Computed values

Fe3NiGa12 [Amm2, no. 38] by r2SCAN meta-GGA (remark: doubtful: it includes the strain energy of another functional's geometry) => mixing enthalpy with respect to P42/mnm NiGa3 and P42/mnm FeGa3 -5.476 meV atom⁻¹
Nd2NCl3 [Pbcn, no. 60] by r2SCAN meta-GGA => frequency of the strongest IR mode 410 cm-1, IR intensity of the most intense mode 1554 km/mol, sum of IR intensities 3637 km/mol, highest infrared-active longitudinal optical mode frequency 569 cm-1
Ta11Ru [Immm, no. 71] by r2SCAN meta-GGA => absorption cross section per unit volume of a small sphere in water from 400 to 700 nm 14 μm²/μm³, absorption cross section per unit volume of a small sphere in water from 700 to 1350 nm 4.9 μm²/μm³
CuIn2AsS2 [I-4m2, no. 119], temperature: 300, mass of: S, mass: 75.0 by Boltzmann equation in the hybrid HSE06, with S's mass set to 75 => ⟨κl⟩ (300 K, BTE, HSE06, one element assigned a different mass) 5.25 W/m-K, largest eigenvalue of the κl tensor at 300 K (Peierls–Boltzmann equation, HSE06, mass of one species rescaled) 5.49 W/m-K, phonon thermal conductivity κph in the lowest-κ direction at 300 K, from the Boltzmann equation with the HSE06 hybrid functional and a modified mass for one element 4.79 W/m-K, κL,max/κL,min at 300 K (HSE06 phonon BTE, mass of one element altered) 1.15, average isotopically pure lattice thermal conductivity at 300 K (BTE, HSE06, atomic mass of one element changed) 5.26 W/m-K, average fractional linewidth Γ/ω at T = 300 K from the HSE06 phonon BTE with a fictitious mass for one atomic species 3.33 %
MnPd6Zn5 [Cmmm, no. 65], (0 1 0) surface by r2SCAN meta-GGA => electron work function 4.43 eV
La2ScZn3 [P63/mmc, no. 194] by r2SCAN meta-GGA => interband contribution to ε2 at 3 eV 7.7, interband contribution to ε2 at 5 eV 8.2
Cs2Ag2SrI6 [C2/m, no. 12] by r2SCAN+rVV10 => mean Bader charge on cesium atoms 0.85 e, mean Bader charge on silver atoms 0.32 e, mean Bader charge on strontium atoms 1.53 e, mean Bader charge on iodine atoms -0.65 e
CuAu-type NiPt, T/K = 600 by r2SCAN meta-GGA => cubic anharmonic force as a percentage of the harmonic force at classical thermal displacements 24, percentage of the inverse lifetime of heat-carrying phonons due to four-phonon collisions 15, coherence contribution to lattice thermal conductivity in percent 2
Ba8CaB6N12 [Pm-3m, no. 221] by r2SCAN meta-GGA => Ba-site Vzz -10.1 ×10²¹ V/m², EFG asymmetry (Ba) 0.00, unsigned quadrupole coupling constant (QCC) of Ba 57.6 MHz, highest pure quadrupole resonance frequency of barium 28.8 MHz, Ca-site Vzz 0.00 ×10²¹ V/m²
VFeB4 [P6/mmm] by r2SCAN meta-GGA => plasma frequency ωp 1.71 eV, root-mean-square Fermi velocity 2.51 ×10⁵ m/s, product of resistivity and mean free path 47.1 ×10⁻¹⁶ Ω m², smallest principal plasma frequency 1.03 eV, plasma frequency along the direction where it is highest 1.96 eV, best-axis ρλ 36.8 ×10⁻¹⁶ Ω m²
Sc2Ni6Ga [C2/m, no. 12] by r2SCAN meta-GGA => mean Bader charge on scandium atoms 1.59 e, mean Bader charge on nickel atoms -0.52 e, mean Bader charge on gallium atoms -0.07 e
LiZn2ScSe4 [I-42m], at 0.5 GPa by PBEsol0 => frequency of the lowest Γ-point optical mode (negative values denote imaginary frequencies) 67.52 cm-1
BiNiO3 [P21/m] by r2SCAN+U => cell volume per atom 11.6 Å³ per atom
ScNiRuZn [Pmmm, no. 47] by r2SCAN meta-GGA => unsigned quadrupole coupling constant (QCC) of Ni 12.5 MHz, highest pure quadrupole resonance frequency of nickel 6.55 MHz, Ru-site Vzz 6.37 ×10²¹ V/m², EFG asymmetry (Ru) 1, unsigned quadrupole coupling constant (QCC) of Ru 70.8 MHz, highest pure quadrupole resonance frequency of ruthenium 18.7 MHz
Sr2Zr7O16 [R-3], holes by HSE06+SOC => maximum S²σ/τ at 300 K 6.5 ×10¹⁰ W/(m K² s), maximum S²σ/τ at 600 K 12 ×10¹⁰ W/(m K² s), maximum S²σ/τ at 900 K 16 ×10¹⁰ W/(m K² s)
zinc blende BAs [F-43m, no. 216], Ar(i) diffusion, neutral charge state by HSE06 hybrid DFT => energy barrier for three-dimensional migration 1.79 eV
Rb2MgMnCl6 [R-3m, no. 166] by r2SCAN+U+rVV10 shifted to the HSE06 gap => long-wavelength index of refraction 1.69, high-frequency relative permittivity 2.86, index of refraction n for 589 nm light 1.71, birefringence Δn at long wavelengths 0.008, birefringence at a wavelength of 589 nm 0.008, Abbe number Vd 48
Rb2PmPuTe4 [P2/m, no. 10] by r2SCAN+rVV10 shifted to the HSE06 gap => refractive index at 589 nm normal to the ab plane 2.43, refractive index for 589 nm light polarised parallel to the b-axis 2.76, a-axis refractive index at 589 nm 2.80
K2PuCl4F2 [C2/m, no. 12] by r2SCAN+rVV10 => Pu local moment 3.46 μ_B
TiFeAs [P-62m] by OFR2 => cell volume per atom 13.2 Å³ per atom
RuRh2Al3 [P4/mmm, no. 123], neutral boron interstitial, 24-atom supercell, referenced to the pure elements by DFT (PBEsol) => ΔEf 2.10 eV
Sc2PdAg [P4/mmm, no. 123] by r2SCAN meta-GGA => B0 103 GPa
C10H16Br6In2P2 [Pm, no. 6] by r2SCAN+rVV10 => elastic modulus c11 13.7 GPa, elastic modulus c12 4.8 GPa, elastic modulus c13 7.9 GPa, elastic modulus c22 14.8 GPa, elastic modulus c23 7.8 GPa, elastic modulus c33 14.6 GPa
bcc W (100) with a Na (100) overlayer, fit 3 by r2SCAN+rVV10 => work of separation per unit area 1.39 J m⁻², minimum distance across the interface d_min 3.14 Å, contact potential difference V_CPD -1.72 eV